Calculated properties

r²SCAN predicts that half-Heusler HfIrBi in F$\bar{4}$3m has a cell volume of 264.2 Å³, a number of formula units Z of 4 and a volume per atom of 22.02 Å³.
r2SCAN+U gives cobalt tantalum oxide (Co$_{2}$Ta$_{2}$O$_{7}$) in C2/m a cell volume of 295.0 Å³ and a number of formula units Z of 2.
GGA-PBEsol gives hafnium niobium phosphide (HfNb$_{2}$P) in Cmcm a cell volume of 271.2 Å³, a number of formula units Z of 4 and a volume per atom of 16.95 Å³.
r²SCAN predicts that Rb2TeSeS4 in P1 has a cell volume of 254.0 Å³ and a number of formula units Z of 1.